compound; symmetry; method; formation energy [eV/atom]
PdC₈O₂N₂H₁₀I₂; P1̄; r2SCAN+rVV10; -0.16